Formula & Symmetry & Theory & Magnetic moment [μB per formula unit] \\
\hline
MnNaP$_3$O$_9$ & #188 & r2SCAN & 0.00 \\